DFT results

## AcAgTeSe (space group R3̄m)
r2SCAN+rVV10 results
zz component of the Ag electric-field-gradient tensor in its principal axis system: -0.38 ×10²¹ V/m²
EFG asymmetry parameter η at the Ag site: 0.00
zz component of the Ac electric-field-gradient tensor in its principal axis system: 11.9 ×10²¹ V/m²
EFG asymmetry parameter η at the Ac site: 0.00
zz component of the Te electric-field-gradient tensor in its principal axis system: -9.88 ×10²¹ V/m²
EFG asymmetry parameter η at the Te site: 0.00

## SrCo₂(HAsO₄)(AsO₄)(OH)·H₂O (space group P2₁/c)
r2SCAN+U results
zz component of the Sr electric-field-gradient tensor in its principal axis system: -3.02 ×10²¹ V/m²
EFG asymmetry parameter η at the Sr site: 0.82
magnitude of the Sr quadrupole coupling constant: 22.3 MHz
maximum strontium nuclear quadrupole resonance (NQR) frequency: 3.50 MHz